Simulation summary

Within PET-OMat-S (machine-learned potential), a Fe-for-Al substitution (11-fold site) in delta-Al$_3$Ni$_2$ (1-in-18 replacement) is found to have a substitution energy E$_{sub}$ of 1.75 eV.